Cs2AgI in Cmcm by r2SCAN+rVV10 => calculated band gap with spin-orbit coupling 0.00 eV
SrAgIn in Imm2 by DFT-r2SCAN => volume 27.6 Å³ per atom
TiSi2(010) [Cmcm]/cubic CsHgF3(100) stack by r2SCAN+rVV10 => shortest distance across 1.85 Å, interface dipole -0.863 eV
Hf2NiPt5 in Pbam, orthorhombic by DFT-r2SCAN => unscreened plasma energy of free electrons 2.33 eV, lowest plasmon 13.57 eV, interband onset 0.56 eV, sunlight absorbed by an opaque piece 44 %, daylight through a 10 nm film 13 %, width of hyperbolic range 0.00 eV